Simulation summary

Calculations on BaRh6Ga12 (R-3m) with r2SCAN yield a bare Drude plasma energy of 3.34 eV, a lowest bare plasma energy over all polarisations of 3.04 eV, a lowest plasmon energy of 14.51 eV, a quasi-static Q_LSPR (−ε_1/ε_2) at 633 nm of 0.03, a solar energy absorption of an opaque layer of 44 % and a light transmittance τ_v of a 10 nm layer of 26 %.
Calculations on a (110) slab of stannite Cu2HgS4Sn (top layer HgSnS2, then S and, on the other side, top layer Cu2S2, then HgSnS2) with r2SCAN yield a mean specific surface energy of 0.45 J/m² and a mean tensile surface stress τ (in-plane average) of 0.5 N/m.
With r2SCAN, we obtain for LaAg2PuO2Se2 (P4mm) a number of electrons in occupied 6d states per Pu atom of 1.3, a barycentre of the filled part of the Pu 6d band referenced to the valence band edge E_v of -4.44 eV, a number of electrons in occupied 5f states per Pu atom of 5.2, a barycentre of the filled part of the Pu 5f band referenced to the valence band edge E_v of -0.75 eV, a number of electrons in occupied 2p states per O atom of 4.7 and a barycentre of the filled part of the O 2p band referenced to the valence band edge E_v of -4.24 eV.
With r2SCAN, we obtain for CuSe3TlZr (Cmcm) (T/K = 300) a heat-carrier mean free path (median) of 3.1 nm, a κ-weighted median phonon speed of 1.8 km s⁻¹ and a median phonon scattering time for heat-carrying modes of 1.6 ps.
Calculations on CHf4N2 (P1) (ordered P1 structure with 25% unlike-atom pairs) with r2SCAN yield a cell volume per atom of 13.5 Å3/atom.
Calculations on La4Ir2Sn3Ge2 (C2/m) with r2SCAN (remark: metallic, and in good metals electrons carry most of the heat) yield a K/μ of 2.57, a v_l of 3.65 km s⁻¹, a transverse sound velocity of 1.85 km s⁻¹, an average sound velocity of 2.07 km s⁻¹, a θ_D of 209 K and a minimum lattice thermal conductivity κ_min of 0.47 W/m-K.
With r2SCAN+rVV10, we obtain for a bilayer with PtSSe on top of PbFI an interface binding energy of 11.69 meV Å⁻², an interlayer distance d of 3.631 angstrom and an interlayer dipole step of 0.125 eV.
Calculations on GdMnSi (P4/nmm) (+1% biaxial strain in the (100) plane, other dimensions held) with PBEsol yield a DOS within ~0.2 eV of E_F of 0.652 states/eV per atom, a spin polarization around the Fermi energy of -4.10 %, a largest local magnetic moment (spin contribution) of 6.904 μB, a strain energy of 1.867 meV per atom and an average in-plane stress (tensile positive) of 1.845 GPa.